MgFeSn2O6 (space group P1, no. 1), at 600 kelvin by r2SCAN+U => median mean free path Λ of thermal energy carriers 29 nm, median group velocity of heat-carrying phonons 3.3 km s⁻¹, median lifetime of heat-carrying phonons 7.1 ps
Zr2Pt2GaBi (space group I-42d, no. 122), at 300 kelvin by r²SCAN => median mean free path Λ of thermal energy carriers 100 nm, median group velocity of heat-carrying phonons 2.2 km s⁻¹, median lifetime of heat-carrying phonons 35 ps
Li3BP2O8 (space group P-1, no. 2), at 300 kelvin by r²SCAN => median mean free path Λ of thermal energy carriers 18 nm, median group velocity of heat-carrying phonons 3.6 km s⁻¹, median lifetime of heat-carrying phonons 4.1 ps
SrTa2O6 (space group Pnma), at 300 K by r²SCAN => median mean free path Λ of thermal energy carriers 18 nm, median group velocity of heat-carrying phonons 2.6 km s⁻¹, median lifetime of heat-carrying phonons 7.2 ps
YInSeS (space group R3m), at 300 K by r2SCAN+rVV10 => median mean free path Λ of thermal energy carriers 4.5 nm, median group velocity of heat-carrying phonons 1.8 km s⁻¹, median lifetime of heat-carrying phonons 3.5 ps
BaYCuTe3 (space group Cmcm, no. 63), at 600 kelvin by r2SCAN+rVV10 => median mean free path Λ of thermal energy carriers 8.2 nm, median group velocity of heat-carrying phonons 1.8 km s⁻¹, median lifetime of heat-carrying phonons 5.4 ps
YScSe3 (space group R3), at 300 K by r2SCAN+rVV10 => median mean free path Λ of thermal energy carriers 55 nm, median group velocity of heat-carrying phonons 2.4 km s⁻¹, median lifetime of heat-carrying phonons 20 ps
TmBi2O4Br (space group P4/mmm, no. 123), at 600 kelvin by r²SCAN => median mean free path Λ of thermal energy carriers 14 nm, median group velocity of heat-carrying phonons 2.1 km s⁻¹, median lifetime of heat-carrying phonons 6.6 ps
LaCrSe3 (space group Pnma, no. 62), at 600 kelvin by r²SCAN => median mean free path Λ of thermal energy carriers 9.4 nm, median group velocity of heat-carrying phonons 2.2 km s⁻¹, median lifetime of heat-carrying phonons 4.1 ps
half-Heusler ScPtSb (space group F-43m), at 600 K by r²SCAN => median mean free path Λ of thermal energy carriers 40 nm, median group velocity of heat-carrying phonons 2.2 km s⁻¹, median lifetime of heat-carrying phonons 18 ps
KNb3O8 (space group Cmcm), at 300 K by r²SCAN => median mean free path Λ of thermal energy carriers 10 nm, median group velocity of heat-carrying phonons 2.5 km s⁻¹, median lifetime of heat-carrying phonons 3.6 ps
SbO2F (space group Cc, no. 9), at 300 kelvin by r²SCAN => median mean free path Λ of thermal energy carriers 40 nm, median group velocity of heat-carrying phonons 4.0 km s⁻¹, median lifetime of heat-carrying phonons 9.5 ps
Ag2In2TeSe3 (space group C2, no. 5), at 300 kelvin by r2SCAN+rVV10 => median mean free path Λ of thermal energy carriers 7.4 nm, median group velocity of heat-carrying phonons 1.4 km s⁻¹, median lifetime of heat-carrying phonons 6.0 ps
hexagonal perovskite Ba3Cr2WO9, at 300 kelvin by r2SCAN+U => median mean free path Λ of thermal energy carriers 66 nm, median group velocity of heat-carrying phonons 3.1 km s⁻¹, median lifetime of heat-carrying phonons 17 ps
Cu3TaTeS3 (space group R3m), at 300 K by r²SCAN => median mean free path Λ of thermal energy carriers 63 nm, median group velocity of heat-carrying phonons 2.0 km s⁻¹, median lifetime of heat-carrying phonons 34 ps
CmHBr2 (space group P6_3/mmc, no. 194), at 300 kelvin by r2SCAN+rVV10 => median mean free path Λ of thermal energy carriers 42 nm, median group velocity of heat-carrying phonons 2.0 km s⁻¹, median lifetime of heat-carrying phonons 18 ps
Nb5N6 (space group P6_3/mcm, no. 193), at 300 kelvin by r²SCAN => median mean free path Λ of thermal energy carriers 39 nm, median group velocity of heat-carrying phonons 3.4 km s⁻¹, median lifetime of heat-carrying phonons 13 ps
Ag2Cu2O3 (space group I41/amd), at 600 K by r²SCAN => median mean free path Λ of thermal energy carriers 4.2 nm, median group velocity of heat-carrying phonons 2.0 km s⁻¹, median lifetime of heat-carrying phonons 1.6 ps
RbPbIO6 (space group P6_322, no. 182), at 600 kelvin by r²SCAN => median mean free path Λ of thermal energy carriers 8.8 nm, median group velocity of heat-carrying phonons 2.0 km s⁻¹, median lifetime of heat-carrying phonons 4.7 ps
Y2Ti4O11 (space group C2/c), at 600 K by r²SCAN => median mean free path Λ of thermal energy carriers 3.6 nm, median group velocity of heat-carrying phonons 3.0 km s⁻¹, median lifetime of heat-carrying phonons 1.2 ps
MgZnHfO4 (space group Imma), at 600 K by r²SCAN => median mean free path Λ of thermal energy carriers 42 nm, median group velocity of heat-carrying phonons 3.1 km s⁻¹, median lifetime of heat-carrying phonons 12 ps
potassium hydride (space group Fm-3m, no. 225), at 300 kelvin by r²SCAN => median mean free path Λ of thermal energy carriers 28 nm, median group velocity of heat-carrying phonons 2.2 km s⁻¹, median lifetime of heat-carrying phonons 12 ps
Zr3Ge (space group P4_2/n, no. 86), at 300 kelvin by r²SCAN => median mean free path Λ of thermal energy carriers 46 nm, median group velocity of heat-carrying phonons 2.7 km s⁻¹, median lifetime of heat-carrying phonons 15 ps
MgGa2S4 (space group R-3m), at 600 K by r2SCAN+rVV10 => median mean free path Λ of thermal energy carriers 27 nm, median group velocity of heat-carrying phonons 2.7 km s⁻¹, median lifetime of heat-carrying phonons 8.5 ps
double perovskite Ca2GaTaO6, at 600 kelvin by r²SCAN => median mean free path Λ of thermal energy carriers 13 nm, median group velocity of heat-carrying phonons 3.4 km s⁻¹, median lifetime of heat-carrying phonons 3.4 ps
Tm(OH)2Cl (space group Pnma, no. 62), at 300 kelvin by r2SCAN+rVV10 => median mean free path Λ of thermal energy carriers 24 nm, median group velocity of heat-carrying phonons 2.3 km s⁻¹, median lifetime of heat-carrying phonons 9.4 ps
MnInAlTe4 (space group I-4, no. 82), at 600 kelvin by r2SCAN+rVV10 => median mean free path Λ of thermal energy carriers 40 nm, median group velocity of heat-carrying phonons 1.6 km s⁻¹, median lifetime of heat-carrying phonons 22 ps
Mg2HgCdS4 (space group I-42m, no. 121), at 300 kelvin by r²SCAN => median mean free path Λ of thermal energy carriers 17 nm, median group velocity of heat-carrying phonons 2.4 km s⁻¹, median lifetime of heat-carrying phonons 7.4 ps
Mg3MoO6 (space group R3, no. 146), at 600 kelvin by r²SCAN => median mean free path Λ of thermal energy carriers 15 nm, median group velocity of heat-carrying phonons 4.1 km s⁻¹, median lifetime of heat-carrying phonons 2.9 ps
arsenopyrite-type RhP2 (space group P21/c), at 300 K by r²SCAN => median mean free path Λ of thermal energy carriers 160 nm, median group velocity of heat-carrying phonons 4.0 km s⁻¹, median lifetime of heat-carrying phonons 35 ps
Sr3Rh2O6 (space group R-3c, no. 167), at 600 kelvin by r²SCAN => median mean free path Λ of thermal energy carriers 10 nm, median group velocity of heat-carrying phonons 3.0 km s⁻¹, median lifetime of heat-carrying phonons 3.1 ps
scandium(III) sulfide (space group C2/m, no. 12), at 600 kelvin by r²SCAN => median mean free path Λ of thermal energy carriers 14 nm, median group velocity of heat-carrying phonons 3.3 km s⁻¹, median lifetime of heat-carrying phonons 3.8 ps